formula & space group & method & calculated SOC-corrected minimum direct gap [eV] \\
\hline
BaHgO6Os & #5 & r²SCAN & 1.47 \\
BrI2Li2Tl & #115 & r2SCAN+rVV10 & 3.25 \\